Simulation summary

Crystal; Symmetry; System; Method; Lattice thermal conductivity within one 100 nm grain (a) [W/(m K)]; Lattice thermal conductivity within one 100 nm grain (b) [W/(m K)]; Lattice thermal conductivity within one 100 nm grain (c) [W/(m K)]
KPt2S3; R-3m, no. 166; evaluated at temperature T = 300 K; DFT (r2SCAN); 3.2; 3.2; 0.49
K2Mg(SeO3)2; R-3m, no. 166; evaluated at temperature T = 300 K; DFT (r2SCAN); 2.4; 2.4; 1.1
HfGeTe4; Cmc21; at 300 K; r2SCAN+rVV10; 4.2; 0.43; 1.4
scrutinyite-type SnO2; -; evaluated at temperature T = 300 K; DFT (r2SCAN); 14; 12; 16
Cu2SnSeS2; Cmc2_1, no. 36; evaluated at temperature T = 300 K; DFT (r2SCAN); 2.2; 2.1; 2.4
ZnS; P3m1, no. 156; evaluated at temperature T = 600 K; DFT (r2SCAN); 6.2; 6.2; 5.3
TeO3; Pnna; at 300 K; DFT (r2SCAN); 11; 9.4; 8.9
AgCd2GaS4; I-42m, no. 121; evaluated at temperature T = 300 K; DFT (r2SCAN); 1.4; 1.4; 1.3
CaMgSe2; R-3m, no. 166; evaluated at temperature T = 300 K; DFT (r2SCAN); 4.2; 4.2; 4.5
orthorhombic perovskite NaNiF3; -; evaluated at temperature T = 300 K; r2SCAN+U; 3.0; 3.1; 2.9
MnAlCrO4; Imma, no. 74; evaluated at temperature T = 600 K; r2SCAN+U; 7.8; 8.6; 7.1
double perovskite NaCa2IO6; -; evaluated at temperature T = 600 K; DFT (r2SCAN); 1.5; 1.5; 1.3
RbCrSe2; R3m, no. 160; evaluated at temperature T = 600 K; DFT (r2SCAN); 2.1; 2.1; 0.92
Sr2ThH8; Immm; at 300 K; DFT (r2SCAN); 8.9; 5.4; 4.9
Tb3CuSiS7; P6_3, no. 173; evaluated at temperature T = 300 K; DFT (r2SCAN); 1.3; 1.3; 1.9
Mg2InPN4; Pmn2_1, no. 31; evaluated at temperature T = 600 K; DFT (r2SCAN); 7.2; 4.7; 6.3
LaMnO4; P21/c; at 600 K; r2SCAN+U; 1.5; 1.1; 1.3
B-type AlP3O9; -; evaluated at temperature T = 600 K; DFT (r2SCAN); 1.6; 1.5; 2.0
Ba3MgSb2O9; P-3m1, no. 164; evaluated at temperature T = 300 K; DFT (r2SCAN); 3.9; 3.9; 3.4
Co2(AsO4)Cl; P2_1/m, no. 11; evaluated at temperature T = 600 K; r2SCAN+U; 1.8; 2.1; 1.2
BeCdSn2As4; I-4, no. 82; evaluated at temperature T = 600 K; r2SCAN+rVV10; 3.0; 3.0; 2.3
YMoB4; Pbam, no. 55; evaluated at temperature T = 300 K; DFT (r2SCAN); 16; 12; 15
V2MoF8; C2/m, no. 12; evaluated at temperature T = 600 K; r2SCAN+U; 2.3; 3.1; 2.1
Ca4FeO5; C2/m, no. 12; evaluated at temperature T = 300 K; r2SCAN+U; 4.1; 4.0; 4.2